r2SCAN run on Ga4 Ni1 Ru2 Y1 [R-3m] finished: CIELAB lightness L* = 78, CIELAB red-green coordinate a* = 3, b* value = 0.00, C* (CIELAB color) = 3
r2SCAN run on Ga2 Sn3 Sr2 [C2/m] finished: CIELAB lightness L* = 80, CIELAB red-green coordinate a* = 1, b* value = -3, C* (CIELAB color) = 3
r2SCAN run on FeNiGaAl [Pmmm] finished: CIELAB lightness L* = 78, CIELAB red-green coordinate a* = 4, b* value = 8, C* (CIELAB color) = 9
r2SCAN run on Au1 In2 Yb1 [Cmcm] finished: CIELAB lightness L* = 81, CIELAB red-green coordinate a* = -1, b* value = -2, C* (CIELAB color) = 2
r2SCAN run on Ga1 La1 Mg1 Y1 [F-43m] finished: CIELAB lightness L* = 81, CIELAB red-green coordinate a* = -3, b* value = 1, C* (CIELAB color) = 4
r2SCAN run on Ag2 Mg1 [I4/mmm] finished: CIELAB lightness L* = 96, CIELAB red-green coordinate a* = -8, b* value = 22, C* (CIELAB color) = 24
r2SCAN run on Ge1 Mn1 Pu1 [P6_3/mmc] finished: CIELAB lightness L* = 76, CIELAB red-green coordinate a* = 0.00, b* value = 0.00, C* (CIELAB color) = 0.00
r2SCAN run on Ge1 Pd5 Si1 [P4/mmm] finished: CIELAB lightness L* = 83, CIELAB red-green coordinate a* = 2, b* value = 2, C* (CIELAB color) = 3
r2SCAN run on Ag1 Ni2 Si4 [R-3m] finished: CIELAB lightness L* = 75, CIELAB red-green coordinate a* = -1, b* value = -2, C* (CIELAB color) = 2
r2SCAN run on BaPd2Si [Pmmn] finished: CIELAB lightness L* = 78, CIELAB red-green coordinate a* = -3, b* value = 16, C* (CIELAB color) = 16
r2SCAN run on Ca2 Ge4 Ni1 Zn3 [P-4m2] finished: CIELAB lightness L* = 75, CIELAB red-green coordinate a* = 3, b* value = -4, C* (CIELAB color) = 5
r2SCAN run on Ga3 Gd1 Ru1 [Pm-3m] finished: CIELAB lightness L* = 78, CIELAB red-green coordinate a* = -4, b* value = 4, C* (CIELAB color) = 5